First-principles data

Mg2SnO4 (magnesium orthostannate) in C2/m, #12, +0.75% uniaxial strain along [100] by PBEsol (remark: doubtful) => m_h* (harmonic average over directions) 2.640 mₑ
Hf2Ir3Ti in Immm, #71 by r2SCAN => mean Bader basin volume V_Bader of Hf 12.7 Å3, mean Bader basin volume V_Bader of Ti 8.6 Å3, mean Bader basin volume V_Bader of Ir 22.4 Å3
AsCu2NiO6 in C2/c, #15 by r2SCAN+U => calculated minimum direct band gap 1.22 eV
Al3Ga2InN6 in P3m1, #156, -0.75% biaxial strain in the (0001) plane by SevenNet-0 (machine-learned potential) => average volume per atom 11.7 A^3/atom
Ba2LuAg5S6 in C2/m by r2SCAN => effective hole mass parallel to b 0.60 mₑ, hole mass 22° off the c-axis 1.2 mₑ, effective mass of holes in a direction inclined at 14° to [101] 2.6 mₑ
Pnma YF3(101) on Fm-3m HgF2(111) by r2SCAN+rVV10 with HSE06 band edges => E_v(YF3) - E_v(HgF2) -1.70 eV, E_c(YF3) - E_c(HgF2) 6.13 eV
GeHf2PtS8 in C2/m, #12 by LC-ωPBE => calculated band gap 5.94 eV
O11Sn4Sr4 in Pm, #6 by r2SCAN + spin-orbit coupling (remark: The undoped crystal's own electrons and holes change the coefficient by 10 μV/K or more up to 10¹⁹ per cm³ at 600 K and up to 10²⁰ at 900 K, and the second set's often at heavier doping and lower temperature too. Those values, of which some even have their sign reversed, hang on the gap, and on giving electrons and holes the same relaxation time. r2SCAN usually makes a gap too narrow. HSE06 gives these bands a gap of 0.64 eV) => Seebeck coefficient S of the undoped material at room temperature along the principal axis of lowest conductivity -48 uV/K, Seebeck coefficient S of the undoped material at 600 K along the principal axis of lowest conductivity -32 uV/K, Seebeck coefficient S of the undoped material at 900 K along the principal axis of lowest conductivity -36 uV/K
NaCo(SO4)F·2H2O in P21/m by HSE06 => calculated band gap 5.10 eV
distorted perovskite strontium hafnium sulfide by r2SCAN => K_0 79 GPa
C23H28N2O5 in C2, #5 by r2SCAN+rVV10 shifted to the HSE06 gap => zero-frequency electronic refractive index 1.66, high-frequency dielectric constant ε_∞ 2.77, refractive index n (λ = 589 nm) 1.69, optical anisotropy Δn in the long-wavelength limit 0.127, birefringence at 589 nm 0.135, reciprocal dispersive power 34
Ba2Ag6Ga3 in P-62m by r2SCAN => mean Bader basin volume V_Bader of Ba 27.0 Å3, mean Bader basin volume V_Bader of Ag 23.9 Å3, mean Bader basin volume V_Bader of Ga 21.1 Å3
BiO3Y in Pnma, #62, Sn(Bi) by r2SCAN with HSE06 band edges => ZPL position for electron capture by a center of charge 0 2.30 eV, Franck–Condon shift for electron capture at charge 0 1.01 eV, average phonon energy ⟨ħω⟩ for electron trapping at a defect of charge 0 55 meV, configuration-coordinate crossing-point barrier for electron capture by the 0 charge state 0.41 eV, emission peak energy for radiative electron capture in charge state 0 1.29 eV, emission FWHM at room temperature for electron capture in charge state 0 0.63 eV
BaS3Te in Pnma, #62, Ba(i) by r2SCAN+rVV10 with HSE06 band edges (remark: further charges may be stable) => E(2+/0) - E_VBM 1.49 eV, E_CBM - E(2+/0) 1.19 eV
Pd2B(101) (Pnnm)/Bi2Te3(0001) (R-3m) stack by r2SCAN+rVV10 (remark: this method failed a lab check: work of separation) => ideal work of separation (W_sep) 0.867 J/m²
La3Mg2Pd4 in C2/m, #12 by r2SCAN => number of 5d electrons per lanthanum atom in filled states 2.2, band center ε_5d − E_F of occupied La states -2.24 eV, number of 4f electrons per lanthanum atom in filled states 0.2, band center ε_4f − E_F of occupied La states -2.19 eV, number of 4d electrons per palladium atom in filled states 9.4, band center ε_4d − E_F of occupied Pd states -3.31 eV
CsOH (cesium hydroxide) in Pnma, #62 by r2SCAN => average Bader charge of Cs 0.84 e, average Bader charge of O -1.36 e, average Bader charge of H 0.52 e
Mn4Si3 in R-3 by r2SCAN => average volume per atom 12.5 A^3/atom
Ba2Si3O8 (dibarium trisilicate) in P2_1, #4, Al(Si), site 2a at 0.47 0.53 0.81, in the growth that favours it most by r2SCAN with HSE06 band edges => formation energy at the VBM for charge state +1 2.81 eV, formation energy at the VBM for charge state 0 2.23 eV, formation energy at the VBM for charge state -1 3.46 eV
Hf4Fe3Ni in Pmmm by r2SCAN => μ_0M_s 0.17 T, spin polarisation at the Fermi level 40 %
Bi2O2S in P-3m1, electrons by HSE06 + spin-orbit coupling => Seebeck coefficient S at T = 900 K and doping concentration 1e+18 cm⁻³ -712 uV/K, Seebeck coefficient S at T = 900 K and doping concentration 1e+19 cm⁻³ -515 uV/K, Seebeck coefficient S at T = 900 K and doping concentration 1e+20 cm⁻³ -327 uV/K, Seebeck coefficient S at T = 900 K and doping concentration 1e+21 cm⁻³ -160 uV/K
Ag2AuBaZn in Imm2, #44 by r2SCAN => interband imaginary permittivity ε″ at 0.5 eV 42, interband imaginary permittivity ε″ at 0.75 eV 30, interband imaginary permittivity ε″ at 1 eV 31, interband imaginary permittivity ε″ at 1.25 eV 25, interband imaginary permittivity ε″ at 1.5 eV 23, interband imaginary permittivity ε″ at 2 eV 13
C16H20Cu2MgN2O22 in P-1, #2 by r2SCAN+rVV10 => average Bader charge of N 0.34 e, average Bader charge of H 0.54 e, average Bader charge of Cu 1.27 e, average Bader charge of Mg 1.78 e, average Bader charge of C 0.55 e, average Bader charge of O -1.12 e
KNbTe2 in R-3m, #166 by PBEsol+DMFT at 600 K with a fixed double counting => DMFT magnetic-ion character of the band-edge states (lesser of the two edge values, 0 if there is no gap or a broad band defines it) 0.00 %